Simulation summary

formula, symmetry, case, theory, remark, result
BeF5Rb3, No. 140, -, r2SCAN, -, electron occupation of the 4p subshell per rubidium atom 6.0; occupied Rb 4p band center relative to the valence band maximum -7.50 eV; electron occupation of the 2p subshell per fluorine atom 5.7; occupied F 2p band center relative to the valence band maximum -1.60 eV
As3SbSi2Zn2, No. 5, indium replacing silicon, a hydrogen-like model (on r²SCAN's band mass), a hydrogen-like estimate, acceptor level above the VBM 0.02 eV; depth ΔE of the deepest defect level from the closer of E_c and E_v 0.02 eV
amorphous Sm0.9Ti0.1O1.55/Si, -, -, r²SCAN with hybrid band edges, a learned potential made the glass; this method failed its lab check; 4f levels left out, conduction band offset (barrier for electrons) 1.658 eV; valence band offset (barrier for holes) 2.634 eV
CuGaLaRhSn, No. 129, -, r2SCAN, -, (ρλ)_max (worst transport axis) 41.5 ×10⁻¹⁶ Ω m²
GeHg2Sb4Sn, No. 82, -, PBEsol+D3(BJ), -, DOS within ~0.2 eV of E_F 0.076 states/eV per atom
AgCrHfS4, No. 74, -, r2SCAN, -, √⟨u_a²⟩ of Hf at 298 K 0.113 angstrom; square root of the b-axis mean-square displacement of Hf at 298 K 0.098 angstrom; r.m.s. amplitude of thermal vibration of Hf along the c-axis at T = 298 K 0.103 angstrom; √⟨u_a²⟩ of S at 298 K 0.091 angstrom; square root of the b-axis mean-square displacement of S at 298 K 0.095 angstrom; r.m.s. amplitude of thermal vibration of S along the c-axis at T = 298 K 0.093 angstrom
C8H11N5O3, No. 2, -, r²SCAN+rVV10, -, m_h* at 15° from [011] 4.2 mₑ; m_h* at 14° from [1−11] 12 mₑ; m_h* at 17° from [10−1] 29 mₑ
Ir3Sc2Ti, No. 123, -, r2SCAN, -, V_zz at the Sc nucleus -1.54 ×10²¹ V/m²; asymmetry parameter of the electric field gradient at Sc 0.00; magnitude of e²qQ/h at the Sc site 8.17 MHz; highest pure quadrupole resonance frequency of scandium 1.75 MHz